Simulation summary

r2SCAN with spin-orbit coupling predicts that BiCO3 (R3m, no. 160) has an electronic band gap E_g at the r²SCAN+SOC level of 1.84 eV. r2SCAN with spin-orbit coupling predicts that MgHgTe2 (R3m) has an electronic band gap E_g at the r²SCAN+SOC level of 0.41 eV.